formula & symmetry & case & functional & remark & result \\
\hline
α-TiCr$_{2}$ & - & - & r2SCAN, with independent particles & - & film extinction coefficient at 193 nm 2.36; Re(ñ) of the film at 193 nm 0.84; thickness needed to block 193 nm light to OD 3 48 nm \\
LiAgPbBr$_{4}$ & Imma, No. 74 & - & r2SCAN+rVV10 & - & electric field gradient V$_{zz}$ at Pb -5.91 ×10²¹ V/m²; Pb quadrupolar asymmetry parameter η$_{Q}$ 0.16 \\
Hf$_{24}$CrGe$_{15}$ & Imm2, No. 44 & - & r²SCAN & - & K$_{0}$ 140 GPa \\
Cu$_{2}$AlBS$_{4}$ & I-4, No. 82 & aluminum vacancy, at the chemical potential limit most favorable to the defect & r2SCAN with HSE06 band edges & - & formation energy at the VBM for charge state -3 5.89 eV \\
Ba$_{2}$SiP$_{2}$ & P2$_{1}$/c, No. 14 & holes & HSE06 + SOC & - & Seebeck coefficient (1e+18 cm⁻³ doping, 900 K) 151 μV/K; Seebeck coefficient (1e+19 cm⁻³ doping, 900 K) 425 μV/K; Seebeck coefficient (1e+20 cm⁻³ doping, 900 K) 250 μV/K; Seebeck coefficient (1e+21 cm⁻³ doping, 900 K) 100 μV/K \\
Fe2CoRh & P4/mmm & - & r²SCAN & - & heat of formation -0.2 eV atom⁻¹ \\
Ca$_{2}$Pd$_{3}$As & R-3m, No. 166 & - & SevenNet-l3i5 (machine-learned potential) & without LO-TO splitting & top zone-centre optical mode 228 1/cm \\
HfRh$_{3}$Zn$_{2}$ & P-3m1, No. 164 & - & PBEsol + SOC & - & intrinsic resistivity at 300 K 11 μΩ cm \\
HgAlF$_{5}$ & Immm, No. 71 & - & r2SCAN shifted to the HSE06 gap & - & E$_{onset}$ (direct absorption, α = 1/μm) 5.58 eV; theoretical excess of the optical onset over the energy gap 0.67 eV; E$_{onset}$ (direct absorption, α = 10/μm) 6.48 eV; direct absorption coefficient at 589 nm 0.00 per μm; ideal solar cell efficiency for a 0.5 μm thick absorber with direct absorption only 0.0 % \\
Na$_{2}$Cr$_{2}$SbS$_{6}$ & C2/m, No. 12 & - & r²SCAN & - & size of the spin moment per chromium atom with spin-orbit interaction included 2.68 μB; total spin moment M$_{spin}$ with spin–orbit coupling (SOC) 5.00 μB per formula unit \\
Hf2N & Pnnm & - & GGA-PBEsol & - & mean atomic volume 15 Å³ per atom \\
Ba$_{2}$PO$_{3}$N & Pnma, No. 62 & holes & HSE06 + SOC & - & (S²σ/τ)_max at T = 300 K 15 ×10¹⁰ W/(m K² s); (S²σ/τ)_max at T = 600 K 32 ×10¹⁰ W/(m K² s); (S²σ/τ)_max at T = 900 K 43 ×10¹⁰ W/(m K² s) \\
C$_{12}$H$_{6}$O$_{4}$S$_{4}$ & P2$_{1}$/c, No. 14 & - & r2SCAN+rVV10 & - & m$_{e}$* at 12° from [101] 0.84 m0; m$_{e}$* at 8° from [10−1] 3.8 m0 \\
SrMg$_{3}$Pd$_{2}$ & P6/mmm, No. 191 & - & r²SCAN & - & Sr 4d projected DOS at the Fermi level (states/eV per Sr atom) 0.77; Pd 4d projected DOS at the Fermi level (states/eV per Pd atom) 0.15 \\
C$_{3}$H$_{10}$I$_{3}$NO$_{3}$Pb & C2, No. 5 & - & HSE & - & theoretical bandgap 2.8 eV \\
YMgCo & Cmcm, No. 63 & - & r²SCAN & - & maximum integrated spin magnetization within an atomic sphere 1.51 μB \\
CaCuGa$_{4}$ & Cmcm, No. 63 & - & r²SCAN & - & D$_{calc}$ 5.97 g/cm3; signed distance to the hull of all other phases (positive above) 46 meV atom⁻¹; cohesive energy E$_{c}$ 3.22 eV atom⁻¹; total DOS at the Fermi energy 0.24 per eV per atom \\
Sc$_{4}$AgAuGa$_{2}$ & R-3m, No. 166 & - & r²SCAN & metallic, and in good metals electrons carry most of the heat & Pugh's ratio B/G 2.19; speed of sound (longitudinal) 4.75 km/s; transverse sound velocity 2.53 km/s; average acoustic velocity 2.82 km/s; Debye temperature θ$_{D}$ 313 K; minimal lattice thermal conductivity (k$_{min}$) 0.76 W/(m·K) \\
ScGeTe$_{3}$ & P2$_{1}$/m, No. 11 & nanosheet, 2 layers thick & r2SCAN+rVV10 & - & cleavage energy 0.3 J/m^2 \\
Mg$_{14}$CoVO$_{16}$ & Pmmm, No. 47 & at T = 300 K & r2SCAN+U & - & upper cut-off frequency enclosing 50% of the integrated spectral thermal conductivity κ(ω) for 100 nm grains 174 1/cm; upper cut-off frequency enclosing 90% of the integrated spectral thermal conductivity κ(ω) for 100 nm grains 383 1/cm \\
Mg16Zr7SbO32 & P2/m & - & r²SCAN & - & D$_{calc}$ 3.81 g/cm3; signed distance to the hull of all other phases (positive above) 111 meV atom⁻¹; cohesive energy E$_{c}$ 5.94 eV atom⁻¹ \\
NaInSnF6 & P312 & +1% biaxial strain in the (0001) plane, other dimensions held & HSE & - & theoretical bandgap 4.5 eV \\
CsGaTe$_{2}$ & C2/c, No. 15 & - & r2SCAN+rVV10 & - & Pugh's ratio B/G 2.40; speed of sound (longitudinal) 2.60 km/s; transverse sound velocity 1.35 km/s; average acoustic velocity 1.51 km/s; Debye temperature θ$_{D}$ 133 K; minimal lattice thermal conductivity (k$_{min}$) 0.26 W/(m·K) \\
Rb₃Y₂UTe₆ (rubidium yttrium uranium telluride) & C2/m & - & HSE & - & theoretical bandgap 1.4 eV \\